DFT results

compound, symmetry, system, method, result
MgMn(SeO4)2, I-4m2, at 300 K, r2SCAN+U, lattice thermal conductivity (a) 2.1 W/(m K); lattice thermal conductivity (b) 2.1 W/(m K); lattice thermal conductivity (c) 1.9 W/(m K)
Sr3Si5, "Cmcm, No. 63", -, DFT-r2SCAN, wavelength (dip in reflectance) 610 nm; reflectance (dip in reflectance) 37 %
Al2Ga2Lu3N7, "R3m, No. 160", -, DFT-HSE06, formation energy -1.04 eV per atom
rock-salt LaP, Fm-3m, -, r2SCAN+rVV10, calculated band gap 0.00 eV